Simulation summary

1. 2D heterostructure CF/PdSe2: r2SCAN+rVV10 with HSE06 band edges conduction band offset Ec(top layer) − Ec(bottom layer) -0.341 eV
2. WSeS on PdS2: r2SCAN+rVV10 with HSE06 band edges conduction band offset Ec(top layer) − Ec(bottom layer) -0.002 eV
3. 2D heterostructure CdPSe3/WTeSe: r2SCAN+rVV10 with HSE06 band edges conduction band offset Ec(top layer) − Ec(bottom layer) 0.0331 eV
4. TiNBr on InSe: r2SCAN+rVV10 with HSE06 band edges conduction band offset Ec(top layer) − Ec(bottom layer) -1.26 eV
5. 2D heterostructure CH/ZrNI: r2SCAN+rVV10 with HSE06 band edges conduction band offset Ec(top layer) − Ec(bottom layer) 3.15 eV